## Ga2Ni9Te (P4/mmm, tetragonal)
r2SCAN results
lightness in the CIE L*a*b* color space: 85
a* (CIELAB colour): -2
b* (CIELAB color): 8
chroma C*: 8

## Sr2NiSi3 (Pmm2)
r2SCAN results
lightness in the CIE L*a*b* color space: 67
a* (CIELAB colour): 3
b* (CIELAB color): -6
chroma C*: 6

## Ir9TiW2 (P4/mmm, tetragonal)
r2SCAN results
lightness in the CIE L*a*b* color space: 84
a* (CIELAB colour): -1
b* (CIELAB color): 0.00
chroma C*: 1

## InSc4Zn3 (R-3m, rhombohedral)
r2SCAN results
lightness in the CIE L*a*b* color space: 76
a* (CIELAB colour): 2
b* (CIELAB color): 3
chroma C*: 4

## In4Rh2Zr5 (Pbam, orthorhombic)
r2SCAN results
lightness in the CIE L*a*b* color space: 79
a* (CIELAB colour): 0.00
b* (CIELAB color): 3
chroma C*: 3

## In3Sb3Zr10 (P-62m, hexagonal)
r2SCAN results
lightness in the CIE L*a*b* color space: 78
a* (CIELAB colour): -5
b* (CIELAB color): 10
chroma C*: 11

## Al2HfMgPt2 (P-3m1, trigonal)
r2SCAN results
lightness in the CIE L*a*b* color space: 76
a* (CIELAB colour): -1
b* (CIELAB color): 5
chroma C*: 5

## NbTi6Zn (P4/mmm, tetragonal)
r2SCAN results
lightness in the CIE L*a*b* color space: 78
a* (CIELAB colour): 2
b* (CIELAB color): 4
chroma C*: 4

## CaCuNi (Cm, monoclinic)
r2SCAN results
lightness in the CIE L*a*b* color space: 80
a* (CIELAB colour): 0.00
b* (CIELAB color): 3
chroma C*: 3

## BaAg3In3 (Pmmn)
r2SCAN results
lightness in the CIE L*a*b* color space: 82
a* (CIELAB colour): 2
b* (CIELAB color): -1
chroma C*: 3

## PdSi2 (Cmce, orthorhombic)
r2SCAN results
lightness in the CIE L*a*b* color space: 75
a* (CIELAB colour): 2
b* (CIELAB color): -4
chroma C*: 4

## AlPd2Sn4 (R-3m, rhombohedral)
r2SCAN results
lightness in the CIE L*a*b* color space: 87
a* (CIELAB colour): -1
b* (CIELAB color): 1
chroma C*: 2

## Cr8GaTa3 (P3m1, trigonal)
r2SCAN results
lightness in the CIE L*a*b* color space: 82
a* (CIELAB colour): -1
b* (CIELAB color): -1
chroma C*: 1

## CuIrScTi (F-43m, cubic)
r2SCAN results
lightness in the CIE L*a*b* color space: 73
a* (CIELAB colour): 7
b* (CIELAB color): 16
chroma C*: 17

## LaSbZr (P4/nmm, tetragonal)
r²SCAN+rVV10 results
lightness in the CIE L*a*b* color space: 70
a* (CIELAB colour): 2
b* (CIELAB color): -1
chroma C*: 3

## ZrRhIr2 (P4/mmm)
r2SCAN results
lightness in the CIE L*a*b* color space: 77
a* (CIELAB colour): 5
b* (CIELAB color): -2
chroma C*: 6

## PdSb5Ti10 (I422, tetragonal)
r2SCAN results
lightness in the CIE L*a*b* color space: 71
a* (CIELAB colour): 5
b* (CIELAB color): 0.00
chroma C*: 5

## HfTiSb (P4/nmm)
r2SCAN results
lightness in the CIE L*a*b* color space: 77
a* (CIELAB colour): -1
b* (CIELAB color): 6
chroma C*: 6

## NbWZn4 (F-43m, cubic)
r2SCAN results
lightness in the CIE L*a*b* color space: 77
a* (CIELAB colour): -1
b* (CIELAB color): 0.00
chroma C*: 1

## C2Sc2V (C2/c, monoclinic)
r2SCAN results
lightness in the CIE L*a*b* color space: 66
a* (CIELAB colour): -1
b* (CIELAB color): -6
chroma C*: 6

## La3Zn4Ge4 (Immm)
r2SCAN results
lightness in the CIE L*a*b* color space: 76
a* (CIELAB colour): 0.00
b* (CIELAB color): -1
chroma C*: 1

## La4NSe2Te (Cmcm, orthorhombic)
r²SCAN+rVV10 results
lightness in the CIE L*a*b* color space: 49
a* (CIELAB colour): 6
b* (CIELAB color): -4
chroma C*: 7

## Mg3In4 (Cmmm)
r2SCAN results
lightness in the CIE L*a*b* color space: 93
a* (CIELAB colour): -1
b* (CIELAB color): 0.00
chroma C*: 1

## Ba3OSn (Imma, orthorhombic)
r²SCAN+rVV10 results
lightness in the CIE L*a*b* color space: 69
a* (CIELAB colour): -1
b* (CIELAB color): 7
chroma C*: 7